{"formula": "C4H9NaO7", "sg": "P-1", "case": "electrons", "xc": "HSE06 + SOC", "highest power factor normalised by the relaxation time at 300 K [×10¹⁰ W/(m K² s)]": 5.6, "highest power factor normalised by the relaxation time at 600 K [×10¹⁰ W/(m K² s)]": 9.7, "highest power factor normalised by the relaxation time at 900 K [×10¹⁰ W/(m K² s)]": 11}
{"formula": "WO2 (tungsten dioxide)", "sg": "Fm-3m", "case": "(110) facet, film thickness 3.5 Å", "xc": "r2SCAN+rVV10", "N(E) within ~0.2 eV of EF [states/eV per atom]": 0.702}
{"formula": "La2FeCuC", "sg": "P4/mmm", "xc": "r²SCAN", "G-modulus [GPa]": 38.2, "Young's modulus E [GPa]": 98.6, "Poisson's coefficient ν": 0.29, "mass density [g cm⁻³]": 6.45, "B [GPa]": 78.5, "elastic anisotropy (universal index)": 1.9}
{"formula": "MnAl2TiO6", "sg": "R3", "case": "ε_biax = -1% in the (0001) plane", "xc": "AM05", "remark": "not the ground state", "largest local spin magnetic moment μ_spin [μB]": 4.418}
{"formula": "NiCo2Se4", "sg": "I41/amd", "case": "point defect P_Se, 1 of 16 replaced", "xc": "r2SCAN+rVV10+SOC", "remark": "doubtful: it includes the strain energy of another functional's geometry", "energy of substitution [eV]": 0.51}
{"formula": "GaBNP", "case": "neutral Ga-on-B antisite in a sheet, 32-atom cell", "xc": "GGA-PBEsol", "electron affinity [eV]": 4.09}
{"formula": "2H-AgCoO2", "sg": "P63/mmc", "case": "interstitial H", "xc": "HSE", "ε(0/+) − Ev [eV]": 2.54, "Ec − ε(0/+) [eV]": 0.22}
{"formula": "SrAl2O4 (strontium aluminate)", "sg": "P63", "case": "point defect Cr_Al, 6c site (0.02, 0.34, 0.31), most favorable growth conditions for this defect", "xc": "r2SCAN with HSE06 band edges", "formation energy (charge +3, Fermi level at VBM) [eV]": -3.66, "formation energy (charge +2, Fermi level at VBM) [eV]": -3.28, "formation energy (charge +1, Fermi level at VBM) [eV]": -1.82, "formation energy (charge 0, Fermi level at VBM) [eV]": 1.72, "formation energy (charge -1, Fermi level at VBM) [eV]": 6.56, "formation energy (charge -2, Fermi level at VBM) [eV]": 12.10}
{"formula": "La3Pt4Sn4", "sg": "Immm", "xc": "r²SCAN", "computed Eg^SOC [eV]": 0.00}
{"formula": "Ba2Zn3In4Al", "sg": "P-4m2", "xc": "r²SCAN", "cell volume per atom [Å^3/atom]": 25.7}
{"formula": "ScSi2TaO8", "sg": "I-4", "case": "neutral Ta-on-Si antisite (site 1 of 2), 24-atom cell", "xc": "WC", "total spin moment ms of the cell [μB]": 1, "largest local spin magnetic moment μ_spin [μB]": 0.351}
{"formula": "Sc2PtAu", "sg": "Fm-3m", "xc": "r²SCAN", "formation energy [eV per atom]": -1.07}
{"formula": "Sm2Fe17H3", "sg": "R-3m", "xc": "r²SCAN", "resistivity–mean free path product along the worst axis [×10⁻¹⁶ Ω m²]": 24.1, "degree of spin polarization of the current [%]": 63}
{"formula": "MgIn2Se4 (magnesium indium selenide)", "sg": "I-42m", "case": "ε_biax = +0.8% in the (110) plane", "xc": "HISS", "frequency of the lowest Γ-point optical mode (negative values denote imaginary frequencies) [cm^-1]": 68.70}
{"formula": "I-copper tungsten sulfide", "xc": "r2SCAN+rVV10", "cell volume per atom [Å^3/atom]": 21.0}
{"formula": "V3Zn", "sg": "P4/mmm", "xc": "GGA-PBEsol", "N(E) within ~0.2 eV of EF [states/eV per atom]": 0.936, "Fermi velocity averaged over the Fermi surface [10⁵ m/s]": 2.663, "G_VRH [GPa]": 56.81, "polycrystalline Young's modulus (Hill) [GPa]": 153.6, "elastic constant C11 [GPa]": 256.6, "elastic constant C12 [GPa]": 146.6}